DFT (r2SCAN) predicts that AlIn2Pt3Zr3 [Amm2, #38] has an energy above hull (E_hull) of 0.0 meV per atom, an E_coh per atom of 5.73 eV atom⁻¹, an electronic DOS g(EF) of 0.24 per eV per atom, an unrenormalised electronic heat capacity coefficient of 5.04 mJ/(mol K²), a mass density of 10.82 g cm⁻³ and a formation energy per atom including spin-orbit coupling of -1.002 eV atom⁻¹.

DFT (r2SCAN) gives Co2Fe7Zr3 [R-3m, #166] an energy above hull (E_hull) of 63 meV per atom, an E_coh per atom of 5.08 eV atom⁻¹, an electronic DOS g(EF) of 0.76 per eV per atom, an unrenormalised electronic heat capacity coefficient of 21.6 mJ/(mol K²) and a mass density of 7.66 g cm⁻³.

DFT (r2SCAN) predicts that AgHf3 [Pm-3n, #223] has an energy above hull (E_hull) of 151 meV per atom, an E_coh per atom of 5.42 eV atom⁻¹, an electronic DOS g(EF) of 0.96 per eV per atom, an unrenormalised electronic heat capacity coefficient of 9.04 mJ/(mol K²), a mass density of 13.01 g cm⁻³ and a formation energy per atom including spin-orbit coupling of 0.075 eV atom⁻¹.

DFT (r2SCAN) gives Fe2Zr5 [C2/c, #15] an energy above hull (E_hull) of 136 meV per atom, an E_coh per atom of 5.35 eV atom⁻¹, an electronic DOS g(EF) of 1.02 per eV per atom, an unrenormalised electronic heat capacity coefficient of 16.87 mJ/(mol K²) and a mass density of 6.79 g cm⁻³.

DFT (r2SCAN) gives AlBaMgZn2 [I4mm, #107] an energy above hull (E_hull) of 96 meV per atom, an E_coh per atom of 2.20 eV atom⁻¹, an electronic DOS g(EF) of 0.60 per eV per atom, an unrenormalised electronic heat capacity coefficient of 7.00 mJ/(mol K²) and a mass density of 4.30 g cm⁻³.

DFT (r2SCAN) gives RhWZn [P4/nmm, #129] an energy above hull (E_hull) of 99 meV per atom, an E_coh per atom of 5.18 eV atom⁻¹, an electronic DOS g(EF) of 0.30 per eV per atom, an unrenormalised electronic heat capacity coefficient of 2.10 mJ/(mol K²), a mass density of 13.6 g cm⁻³ and a formation energy per atom including spin-orbit coupling of -0.214 eV atom⁻¹.

DFT (r2SCAN) gives BiLa5Pt2 [I4/mcm, #140] an energy above hull (E_hull) of 23 meV per atom, an E_coh per atom of 5.16 eV atom⁻¹, an electronic DOS g(EF) of 0.86 per eV per atom, an unrenormalised electronic heat capacity coefficient of 16.16 mJ/(mol K²), a mass density of 8.80 g cm⁻³ and a formation energy per atom including spin-orbit coupling of -0.981 eV atom⁻¹.

DFT (r2SCAN) predicts that Al4Ga3Mo2 [C2/m, #12] has an energy above hull (E_hull) of 72 meV per atom, an E_coh per atom of 4.00 eV atom⁻¹, an electronic DOS g(EF) of 0.30 per eV per atom, an unrenormalised electronic heat capacity coefficient of 6.39 mJ/(mol K²) and a mass density of 6.24 g cm⁻³.

DFT (r2SCAN) gives Mg2Pd5Sc [I4/mmm, #139] an energy above hull (E_hull) of 33 meV per atom, an E_coh per atom of 4.25 eV atom⁻¹, an electronic DOS g(EF) of 0.32 per eV per atom, an unrenormalised electronic heat capacity coefficient of 5.92 mJ/(mol K²) and a mass density of 8.29 g cm⁻³.

DFT (r2SCAN) predicts that Nb2Ta5W5 [C2/m, #12] has an energy above hull (E_hull) of 30 meV per atom, an E_coh per atom of 7.77 eV atom⁻¹, an electronic DOS g(EF) of 0.81 per eV per atom, an unrenormalised electronic heat capacity coefficient of 22.9 mJ/(mol K²), a mass density of 16.39 g cm⁻³ and a formation energy per atom including spin-orbit coupling of -0.055 eV atom⁻¹.

r2SCAN+U predicts that F11Mn6O [Amm2, #38] has an energy above hull (E_hull) of 33 meV per atom, an electronic DOS g(EF) of 0.13 per eV per atom, an unrenormalised electronic heat capacity coefficient of 5.8 mJ/(mol K²) and a mass density of 4.01 g cm⁻³.

DFT (r2SCAN) predicts that AuBi3Zr5 [P63/mcm, #193] has an energy above hull (E_hull) of 0.0 meV per atom, an E_coh per atom of 4.85 eV atom⁻¹, an electronic DOS g(EF) of 0.40 per eV per atom, an unrenormalised electronic heat capacity coefficient of 8.46 mJ/(mol K²), a mass density of 10.43 g cm⁻³ and a formation energy per atom including spin-orbit coupling of -0.524 eV atom⁻¹.